According to PBE, Nb₇Fe₆C₈ in P6/m, hexagonal (remark: another spin order may be lower) has a magnetic moment of 5.54 μB/formula unit. At the r2SCAN+U level, CaMn₂₃F₄₈ in P1, triclinic shows a magnetic moment of 5.00 μB/formula unit. According to r2SCAN+U, MgVCl4 in P2/m has a magnetic moment of 0.00 μB/formula unit. At the PBE+U level, BeGdZn₁₂ in Fm3̄c, cubic (remark: another spin order may be lower) shows a magnetic moment of 7.20 μB/formula unit.